DFT results

formula	symmetry	theory	r2SCAN spin splitting at the valence band maximum [meV]	r2SCAN k-linear spin-splitting coefficient at the VBM [eV Å]	Rashba-like share of the spin pattern at the top of the valence band (r2SCAN meta-GGA) [%]	uniaxial share of the spin texture around the valence band maximum, calculated with r2SCAN [%]	r²SCAN-calculated overall uniaxial share of spin polarisation at the valence band edge [%]
rhombohedral RbPbAt3	R3c	r²SCAN with spin-orbit coupling	71	1.37	100	50	50